Computed values

We ran DFT (PBE) on Eu3S2F4 (I4/mmm) and found that its maximum local magnetic moment is 6.38 μ_B, its μ0M is 1.41 T, its unsigned degree of spin polarisation at EF is 100 % and its energy change from FM to the most stable non-FM ordering is 6 meV per magnetic atom.
We ran DFT (r2SCAN) on Dy2 Pd2 Tl1 Tm3 (No. 121) and found that its enthalpy of formation is -0.65 eV per atom.
When Cs2PdBr5 (P4/mmm) is calculated with hybrid DFT (HSE06), the calculated Eg^dir is 1.20 eV.
Experimentally, SnO (P4/nmm) has a smallest direct gap of 2.27 eV. When tin monoxide (No. 31) is calculated with DFT (LDA), the calculated direct band gap is 2.034 eV.
When CaSnI4 (Pmm2) is calculated with HSE06+D3, the mean atomic volume is 39.2 Å3/atom.
When O8 Si3 Te1 (No. 5) is calculated with DFT (r2SCAN), the enthalpy of formation is -2.46 eV per atom.
When Rb2 Se3 (No. 36) is calculated with hybrid DFT (HSE06), the calculated bandgap is 1.59 eV.
We ran DFT (r2SCAN) on Au2 Na4 O1 (No. 139) and found that its mean atomic volume is 21.4 Å3/atom.